We ran r2SCAN+rVV10 on Rb2InAlSe4 (Fddd) and found that its formation energy is -1.16 eV/atom.
We ran DFT-r2SCAN on Mg6Pd2Zn (P-3m1) and found that its electrons per atom (filled shells, Pd 4d) is 9.7, its band centre from the Fermi level (filled shells, Pd 4d) is -3.16 eV, its electrons per atom (filled shells, Zn 3d) is 10 and its band centre from the Fermi level (filled shells, Zn 3d) is -7.72 eV.
When CaNiRuO₆ (C2, No. 5) is calculated with r2SCAN+U, the nearest neighbours (Ni–O) is 1.85 Å, the nearest neighbours (Ru–O) is 1.88 Å and the nearest neighbours (Ca–O) is 2.33 Å.
We ran rVV10 on C₆Cl₂N₂S₄ (P2₁/c, No. 14) (+1.2% equibiaxial strain in (001)) and found that its theoretical smallest direct gap is 0.851 eV.